compound & space group & theory & result \\
\hline
Ni7ScZr & Cm & DFT-r2SCAN & cell volume V (Z = 2) 226.1 Å³; volume per atom 12.56 Å³ \\
Bi2Sr2O5 & Pnma & rVV10 & cell volume V 695.9 Å³; number of formula units Z 4 \\
K6SO5 & P31m & DFT-PBE & cell volume V (12 atoms) 250.8 Å³ \\
CuMgPI & Pmm2 & DFT-PBEsol & cell volume V (Z = 1) 99.90 Å³; volume per atom 24.97 Å³ \\
CsMg4SbBi2 & P4/mmm & r²SCAN+D3(BJ)-ATM & cell volume V (8 atoms) 259.7 Å³ \\
InBiBa2S5 & Cmc2_1 & DFT-r2SCAN & cell volume V 999.4 Å³; number of atoms in the cell 36 \\
Ag7Au2 & P-31m & EAM (force field) & cell volume V 152.2 Å³; number of formula units Z 1; volume per atom 16.91 Å³ \\
TbLiSb2 & P4/nmm & DFT-r2SCAN & cell volume V 196.2 Å³; number of formula units Z 2 \\